Simulation summary

Crystal  Space group  Case  Method  Remark  Result
Mg3PtO2(BO3)2  C2/m  at 600 K  r2SCAN meta-GGA  -  frequency at 50% cumulative lattice thermal conductivity 115 cm-1; frequency at 90% cumulative lattice thermal conductivity 258 cm-1
Ruddlesden–Popper NaNdO4Ti  P4/nmm  substitutional magnesium on the neodymium site, in the growth limit that most favours this defect  r²SCAN with HSE06 band edges  further charges may be stable; The perfect crystal gains by a distortion that a defect or a carrier set off in another calculation, so it is probably unstable at 0 K, and these numbers are for the undistorted form  defect formation energy E^f for a mid-gap Fermi level 1.75 eV
Al3Hf3NiPt2  P-62m  +2.4% strain applied along the [0001] axis  MS2  -  N(E) within ~0.2 eV of EF 0.394 states/eV per atom
I2Te2Th  C2/m  -  HSE06 hybrid DFT  -  calculated smallest valence-to-conduction band separation at the same k-point 1.49 eV; calculated Eg (with SOC) 1.32 eV; calculated direct band gap with SOC 1.35 eV
perovskite MnO3V  Pnma  -  r²SCAN+U  -  bulk elastic modulus 198 GPa
BiS6Y3  P21/m  -  r²SCAN + spin-orbit coupling  -  SOC-induced valence-band spin splitting 0.00 meV; spin-splitting parameter α of the valence band 0.00 eV Å; spin splitting of the conduction band 0.00 meV; conduction band spin splitting parameter αc 0.00 eV Å
Ba3O12SrW2Zn2  R3m  -  r2SCAN meta-GGA  -  principal EFG component Vzz at the Sr site -0.89 ×10²¹ V/m²; η of the EFG at Sr 0.00; absolute value of eQV_zz/h at the strontium nucleus 6.58 MHz; Sr NQR frequency ν_NQR (highest line) 1.10 MHz
Sr2CaS3  P-3m1  holes  HSE06 + spin-orbit coupling  -  Seebeck coefficient at 300 K and a carrier concentration of 1e+18 cm⁻³ 525 μV/K; Seebeck coefficient at 300 K and a carrier concentration of 1e+19 cm⁻³ 330 μV/K; Seebeck coefficient at 300 K and a carrier concentration of 1e+20 cm⁻³ 157 μV/K; Seebeck coefficient at 300 K and a carrier concentration of 1e+21 cm⁻³ 54 μV/K